First-principles data

monoclinic Sc₃Rh₂Ge₄ [C2/m] by r2SCAN -> C11 172 GPa, C12 104 GPa, C13 66.2 GPa, C22 193 GPa, C23 77.0 GPa, C33 225 GPa
orthorhombic NbCrNi₆ [Pmm2] by r2SCAN -> C11 379 GPa, C12 129 GPa, C13 137 GPa, C22 348 GPa, C23 151 GPa, C33 345 GPa
tetragonal CaHfTiPt₂ [I-4m2] by r2SCAN -> C11 181 GPa, C12 87.3 GPa, C13 94.7 GPa, C33 161 GPa, C44 35.1 GPa, C66 51.1 GPa
tetragonal La₂Co₄InGe₃ [P-4m2] by r2SCAN -> C11 147 GPa, C12 36.8 GPa, C13 70.1 GPa, C33 140 GPa, C44 62.2 GPa, C66 56.7 GPa
monoclinic V₂(PO₄)₃ [P2₁/c] by r²SCAN+U -> C44 48.4 GPa, C55 57.2 GPa, C66 66.7 GPa, C15 1.8 GPa, C25 3.9 GPa, C35 12.0 GPa
IrIn6Bi2 [Amm2] by r²SCAN+rVV10 -> C44 20.6 GPa, C55 12.9 GPa, C66 16.6 GPa
Ba2Y3Se6 [C2/m] by r²SCAN+rVV10 -> C46 14.2 GPa
cubic Fe₃Ni₂₀B₆ [Fm-3m] by r2SCAN -> C11 361 GPa, C12 183 GPa, C44 104 GPa
tetragonal SrIrPdGaSn [P4/nmm] by r2SCAN -> C11 138 GPa, C12 70.7 GPa, C13 89.0 GPa, C33 146 GPa, C44 31.3 GPa, C66 16.3 GPa
orthorhombic Y₄SbS₂ [Cmcm] by r2SCAN -> C11 142 GPa, C12 58.9 GPa, C13 50.6 GPa, C22 113 GPa, C23 65.0 GPa, C33 129 GPa
VCoRuIr [Pmmm] by r2SCAN -> C44 221 GPa, C55 205 GPa, C66 204 GPa
triclinic C₂₆H₃₁NO₃ [P1] by r²SCAN+rVV10 -> C44 4.9 GPa, C55 5.9 GPa, C66 4.4 GPa, C14 -0.7 GPa, C15 0.6 GPa, C16 -1.2 GPa